crystal & space group & theory & remark & result \\
\hline
BaMn3C4O12 & R32, #155 & r²SCAN+U & - & density 3.80 g cm⁻³ \\
amorphous Si0.71P0.18Y0.11O2.035 & - & r²SCAN+rVV10 & a learned potential made the glass & density 2.616 g cm⁻³; elastic modulus 61.4 GPa; average cation coordination number 4.16; mean bond length ⟨d⟩ 1.698 Å; energy of formation ΔE_f -2.94 eV atom⁻¹ \\